DFT results

According to DFT-r2SCAN, Y3BiO6 in Cmc21 has a ΔE$_{hull}$ of 96 meV per atom, a cohesive energy of 6.31 eV per atom, a ρ$_{calc}$ of 6.57 g/cc and an energy of formation including the spin-orbit interaction of -3.097 eV per atom.

At the DFT-r2SCAN level, tetragonal F$_{5}$NaOPuRb$_{2}$ in I4mm, no. 107 shows a ΔE$_{hull}$ of 62 meV per atom, a cohesive energy of 4.55 eV per atom, a ρ$_{calc}$ of 5.11 g/cc and an energy of formation including the spin-orbit interaction of -3.249 eV per atom.

At the DFT-r2SCAN level, langbeinite-type Mg$_{2}$Mo$_{3}$O$_{12}$Tl$_{2}$ shows a ΔE$_{hull}$ of 0.0 meV per atom, a cohesive energy of 5.28 eV per atom, a ρ$_{calc}$ of 4.99 g/cc and an energy of formation including the spin-orbit interaction of -2.174 eV per atom.

According to DFT-r2SCAN, Rb2USi4O12 in P-1 has a ΔE$_{hull}$ of 0.0 meV per atom, a cohesive energy of 6.14 eV per atom, a ρ$_{calc}$ of 3.97 g/cc and an energy of formation including the spin-orbit interaction of -3.008 eV per atom.

Experiment gives Cu3(CO3)2(OH)2 (P21/c) a density of 3.77 g/cm³ (azurite). At the DFT-r2SCAN level, Cu3(CO3)2(OH)2 in P21/c shows a ΔE$_{hull}$ of 0.0 meV per atom, a cohesive energy of 4.72 eV per atom and a ρ$_{calc}$ of 3.76 g/cc.

According to r²SCAN+rVV10, monoclinic CeScSe$_{4}$Tl$_{2}$ in P2/m, no. 10 has a ΔE$_{hull}$ of 27 meV per atom, a cohesive energy of 4.50 eV per atom and a ρ$_{calc}$ of 6.67 g/cc.

At the DFT-r2SCAN level, orthorhombic CuS$_{2}$Sc in Pnma, no. 62 shows a ΔE$_{hull}$ of 12 meV per atom, a cohesive energy of 4.94 eV per atom and a ρ$_{calc}$ of 3.94 g/cc.

At the r²SCAN+U level, cubic F$_{6}$K$_{2}$MnV in Fm-3m, no. 225 shows a ΔE$_{hull}$ of 3 meV per atom and a ρ$_{calc}$ of 3.44 g/cc.

At the r²SCAN+rVV10 level, monoclinic C$_{10}$H$_{12}$CoN$_{6}$O$_{6}$ in C2/c, no. 15 shows a ΔE$_{hull}$ of 140 meV per atom, a cohesive energy of 4.92 eV per atom and a ρ$_{calc}$ of 1.91 g/cc.

According to DFT-r2SCAN, rhombohedral O$_{12}$ReTm$_{6}$ in R-3, no. 148 (remark: 4f levels left out) has a ΔE$_{hull}$ of 0.0 meV per atom, a ρ$_{calc}$ of 9.52 g/cc, a total magnetic moment without the 4f contribution of 1 μB per formula unit and an energy of formation including the spin-orbit interaction of -3.556 eV per atom.

According to DFT-r2SCAN, La4CuO7 in C2/m has a ΔE$_{hull}$ of 0.0 meV per atom, a cohesive energy of 6.51 eV per atom and a ρ$_{calc}$ of 6.67 g/cc.

At the r²SCAN+rVV10 level, triclinic C$_{10}$H$_{8}$I$_{3}$N$_{2}$Sb in P-1, no. 2 shows a ΔE$_{hull}$ of 220 meV per atom, a cohesive energy of 4.74 eV per atom, a ρ$_{calc}$ of 3.03 g/cc and an energy of formation including the spin-orbit interaction of -0.047 eV per atom.

According to DFT-r2SCAN, monoclinic C$_{2}$LiO$_{6}$Y in C2/c, no. 15 has a ΔE$_{hull}$ of 0.0 meV per atom, a cohesive energy of 6.11 eV per atom and a ρ$_{calc}$ of 3.50 g/cc.

According to r²SCAN+rVV10, monoclinic CuHgI$_{3}$ in C2/m, no. 12 has a ΔE$_{hull}$ of 61 meV per atom, a cohesive energy of 2.06 eV per atom, a ρ$_{calc}$ of 5.97 g/cc and an energy of formation including the spin-orbit interaction of -0.210 eV per atom.

According to r²SCAN+U, trigonal CdF$_{6}$MnPb in P-31c, no. 163 has a ΔE$_{hull}$ of 46 meV per atom, a ρ$_{calc}$ of 5.58 g/cc and an energy of formation including the spin-orbit interaction of -2.588 eV per atom.

At the DFT-r2SCAN level, monoclinic CoLa$_{4}$Zn in P2$_{1}$/m, no. 11 shows a ΔE$_{hull}$ of 67 meV per atom, a cohesive energy of 3.74 eV per atom and a ρ$_{calc}$ of 6.56 g/cc.

According to r²SCAN+rVV10, Sn2Cl3F in C2/m has a ΔE$_{hull}$ of 108 meV per atom, a cohesive energy of 3.39 eV per atom, a ρ$_{calc}$ of 3.83 g/cc and an energy of formation including the spin-orbit interaction of -1.418 eV per atom.

According to r²SCAN+rVV10, C12H8MnN2O4 in C2/c has a ΔE$_{hull}$ of 212 meV per atom, a cohesive energy of 5.38 eV per atom and a ρ$_{calc}$ of 1.91 g/cc.

According to r²SCAN+rVV10, triclinic C$_{4}$H$_{10}$Sb in P-1, no. 2 has a ΔE$_{hull}$ of 109 meV per atom, a cohesive energy of 3.90 eV per atom, a ρ$_{calc}$ of 2.05 g/cc and an energy of formation including the spin-orbit interaction of -0.105 eV per atom.

At the DFT-r2SCAN level, rhombohedral IrK$_{2}$O$_{7}$Pr$_{2}$ in R-3c, no. 167 (remark: 4f levels left out) shows a ΔE$_{hull}$ of 0.0 meV per atom, a ρ$_{calc}$ of 6.14 g/cc, a total magnetic moment without the 4f contribution of 0.00 μB per formula unit and an energy of formation including the spin-orbit interaction of -2.269 eV per atom.

According to r²SCAN+U, rhombohedral K$_{2}$MnO$_{12}$U$_{3}$ in R-3m, no. 166 has a ΔE$_{hull}$ of 81 meV per atom and a ρ$_{calc}$ of 5.60 g/cc.

At the r²SCAN+U+rVV10 level, cubic Br$_{6}$Cs$_{2}$KMo in Fm-3m, no. 225 shows a ΔE$_{hull}$ of 15 meV per atom and a ρ$_{calc}$ of 4.04 g/cc.

According to DFT-r2SCAN, monoclinic F$_{7}$Li$_{2}$Tc in C2/c, no. 15 has a ΔE$_{hull}$ of 29 meV per atom, a cohesive energy of 4.21 eV per atom and a ρ$_{calc}$ of 3.36 g/cc.

According to DFT-r2SCAN, PbMg(CO3)2 in R-3 has a ΔE$_{hull}$ of 0.0 meV per atom, a cohesive energy of 5.53 eV per atom, a ρ$_{calc}$ of 5.02 g/cc and an energy of formation including the spin-orbit interaction of -1.818 eV per atom.